DFT results

Compound, Space group, Case, Method, Remark, Result, experiment
BaCaAl4O8, "Imm2, No. 44", hole transport, HSE06 + spin-orbit coupling, "The holes are so heavy that they may hop rather than move in bands, which the calculation assumes", highest power factor over relaxation time (300 K) 12 ×10¹⁰ W/(m K² s); highest power factor over relaxation time (600 K) 17 ×10¹⁰ W/(m K² s); highest power factor over relaxation time (900 K) 19 ×10¹⁰ W/(m K² s), -
CaCr(CO3)2, "P-1, No. 2", -, r2SCAN+U and HSE06, -, electronic permittivity 2.86; ionic permittivity 9.40; refractive index 1.69; birefringence 0.211; reflectance below the gap 0.066; electronic polarisability 10.3 Å³ per formula unit, -
V4CrMn, P4/mmm, +2.4% biaxial strain in the (100) plane, PBEsol, -, volume 12.6 Å³ per atom, -
CaAl2Si2, P63/mmc, -, r²SCAN, -, field gradient Vzz (Ca) -1.05 ×10²¹ V/m²; field gradient's asymmetry (Ca) 0.00; quadrupole coupling size (Ca) 1.04 MHz; highest NQR line (Ca) 0.223 MHz; field gradient Vzz (Al) 0.20 ×10²¹ V/m²; field gradient's asymmetry (Al) 0.00, -
CsKSe, "P4/nmm, No. 129", -, PET-OMAD-S+D3(BJ) (machine-learned potential), -, shear modulus (Hill average) 8.99 GPa; Young's modulus (Hill average) 23.19 GPa; elastic constant C11 29.51 GPa; elastic constant C12 10.93 GPa; elastic constant C13 12.33 GPa; elastic constant C33 36.87 GPa, -
BaCaBr4, "P2/c, No. 13", -, "PBEsol, with HSE06's band energies", -, "momentum relaxation time of holes 2 fs; hole mobility from full matrix elements, along the best axis 2 cm²/(V s); size of the Seebeck coefficient with 10¹⁸ holes per cm³, by that model 610 μV/K; holes' density-of-states mass on HSE06's bands 3.54 mₑ; weighted electron mobility, the mobility times the density-of-states mass to the power 3/2 8 cm²/(V s); weighted hole mobility, the mobility times the density-of-states mass to the power 3/2 8 cm²/(V s)", -
cubic ZnAl2O4(111) on top of monoclinic NiPS3(001), -, -, r2SCAN+rVV10, -, shortest distance across 2.31 Å, -
YPt5Al2, "I4/mmm, No. 139", -, r²SCAN, -, percent change of axes for 1 percent of volume (a) 0.32; percent change of axes for 1 percent of volume (c) 0.36, -
Hf4GaPN2, "P-6m2, No. 187", -, r²SCAN, -, plasma frequency 3.35 eV; rms Fermi velocity 4.61 ×10⁵ m/s; resistivity times mean free path 21.6 ×10⁻¹⁶ Ω m²; lowest plasma frequency 2.59 eV; highest plasma frequency 3.67 eV; resistivity times mean free path along best axis 18.0 ×10⁻¹⁶ Ω m², -
InGa3, "Pm-3m, No. 221", -, rev-vdW-DF2, -, net moment 0.00 μB per atom, -
RbCaRhCl6, "P312, No. 149", -, HSE06, -, calculated least direct gap 3.69 eV; calculated band gap with spin-orbit coupling 3.61 eV, -
Zr5Ru4Rh, "P4/mmm, No. 123", -, r²SCAN, -, mean Bader basin volume (Zr) 13.1 Å³; mean Bader basin volume (Ru) 21.6 Å³; mean Bader basin volume (Rh) 21.4 Å³, -
ScInTe3, Cmc21, electrons, r2SCAN + spin-orbit coupling, "The undoped crystal's own electrons and holes change the coefficient by 10 μV/K or more up to 10¹⁸ per cm³ at 600 K and up to 10¹⁹ at 900 K, and the second set's often at heavier doping and lower temperature too. Those values hang on the gap, and on giving electrons and holes the same relaxation time. r2SCAN usually makes a gap too narrow. HSE06 gives these bands a gap of 0.86 eV", Seebeck coefficient at 300 K (doping 1e+18 per cm³) -553 μV/K; Seebeck coefficient at 300 K (doping 1e+19 per cm³) -355 μV/K; Seebeck coefficient at 300 K (doping 1e+20 per cm³) -160 μV/K; Seebeck coefficient at 300 K (doping 1e+21 per cm³) -35 μV/K, -
Ti4Si, "Ibam, No. 72", -, r²SCAN, the magnetic order is undecided, largest atomic moment 0.20 μB; magnetisation 0.00 T; size of the spin polarisation at Fermi level 0.00 %; lead of parallel spins over the best other order -1 meV per magnetic atom, -
La4SnSb2, "I-42d, No. 122", -, r2SCAN+rVV10, -, states at the Fermi level per eV per atom of its element (La 5d) 1.55; states at the Fermi level per eV per atom of its element (La 4f) 0.12; states at the Fermi level per eV per atom of its element (Sn 5s) 0.009; states at the Fermi level per eV per atom of its element (Sn 5p) 0.21; states at the Fermi level per eV per atom of its element (Sb 5s) 0.010; states at the Fermi level per eV per atom of its element (Sb 5p) 0.13, -
LiBeSb, "P6_3mc, No. 186", -, r2SCAN + spin-orbit coupling, "The undoped crystal's own electrons and holes change the coefficient by 10 μV/K or more up to 10¹⁸ per cm³ at 900 K, and the second set's often at heavier doping and lower temperature too. Those values hang on the gap, and on giving electrons and holes the same relaxation time. r2SCAN usually makes a gap too narrow. HSE06 gives these bands a gap of 1.12 eV", "undoped Seebeck coefficient (a, 600 K) -343 μV/K; undoped Seebeck coefficient (a, 900 K) -251 μV/K; undoped Seebeck coefficient (c, 600 K) 662 μV/K; undoped Seebeck coefficient (c, 900 K) 428 μV/K", -
(010)-oriented BaCaSiS4 surface, "P2_1/m, No. 11", "a half-occupied layer of S termination above BaCaSiS2, from the bulk band edges", HSE06, -, surface electron affinity 3.00 eV, -
Rb2H7P3O9, "P-1, No. 2", -, r²SCAN, -, elastic constant (C24) -1.5 GPa; elastic constant (C25) -3.6 GPa; elastic constant (C26) 2.7 GPa; elastic constant (C34) 0.0 GPa; elastic constant (C35) -3.9 GPa; elastic constant (C36) 0.9 GPa, -
Ag2MgAlSe4, "I-4, No. 82", -, r2SCAN+rVV10, -, mean Bader basin volume (Ag) 22.9 Å³; mean Bader basin volume (Mg) 6.8 Å³; mean Bader basin volume (Al) 6.2 Å³; mean Bader basin volume (Se) 35.6 Å³, -
tetragonal CdSnAs2(110)/hexagonal WSe2(0001), -, -, r2SCAN+rVV10 with HSE06 band edges, -, valence offset (film less substrate) 0.06 eV; conduction offset (film less substrate) -1.16 eV, -
BaMg2NiGa, "P4/mmm, No. 123", -, r²SCAN, -, mean interband ε2 from 800 to 2500 nm 16, -
La2RuPt3Al4, "P-4m2, No. 115", -, r²SCAN, "metallic, and in good metals electrons carry most of the heat", bulk over shear modulus 3.18; longitudinal sound speed 4.41 km/s; transverse sound speed 2.07 km/s; mean sound speed 2.33 km/s; Debye temperature 259 K; minimum lattice thermal conductivity 0.66 W/(m K), -
monoclinic 1T'-WTe2, -, -, r2SCAN+rVV10, -, states at the Fermi level 0.13 per eV per atom, -
BaLaAlO4, I4mm, -, SCAN+rVV10, -, volume 13.4 Å³ per atom, -
Ag2ZnI4, "I-42m, No. 121", -, r2SCAN+rVV10, -, distance to the next valence band 0.00 eV, -
C16H14CuO6, "P2_1/c, No. 14", -, r2SCAN+rVV10, -, volume 9.1 Å³ per atom, -
NaLiBr2, "I-42d, No. 122", -, r2SCAN + spin-orbit coupling, -, valence spin splitting 0.00 meV; conduction spin splitting 0.00 meV, -
BaAg2SnSeS3, P1, "Al on Sn's site, in the growth that favours it most", r2SCAN+rVV10 with HSE06 band edges, -, formation energy with Fermi level at valence band top (charge 0) 0.26 eV; formation energy with Fermi level at valence band top (charge -1) 0.30 eV, -
BaTiO3, "Amm2, No. 38", "[010], [001] shear strain component = +3%", r²SCAN, -, lowest optical phonon at the zone centre (negative if imaginary) -76.17 cm⁻¹; mean electronic relative permittivity 5.309; long-wavelength refractive index (mean over directions) 2.304, "unstrained BaTiO3 (P4mm): electronic permittivity 5.8 (from n squared); unstrained BaTiO3 (orthorhombic, Amm2): refractive index 2.395 (at 589 nm, least principal value)"
HfZrO, "P2_1/c, No. 14", -, r²SCAN, -, nearest neighbours (Hf–O) 2.25 Å; nearest neighbours (Zr–O) 2.30 Å, -
BaSm2PtO5, P4/mbm, "Sm vacancy, in the growth that favours it most", r2SCAN with HSE06 band edges, further charges may be stable, formation energy with Fermi level at valence band top (charge -2) 4.28 eV; formation energy with Fermi level at valence band top (charge -3) 5.30 eV, -
DyMoO4Cl, "C2/m, No. 12", "antisite chlorine on the oxygen sublattice, Wyckoff position 8j (0.2, 0.31, 0.15)", r2SCAN with HSE06 band edges, -, unpaired electrons (charge +1) 0.00; unpaired electrons (charge 0) 1, -